Simulation summary

r²SCAN run on cubic ZrN finished: ε_misfit on ZnO(0001) (best match with symmetry retained) = 0.20 %, minimal coincident interface area (MCIA) with ZnO(0001) at 2% tolerance = 9.00 Å², misfit strain for the best simple symmetry-preserving match to ZnO(0001) = 0.20 %, ε_misfit on ZnO(0001) (best simple lattice match) = 0.20 %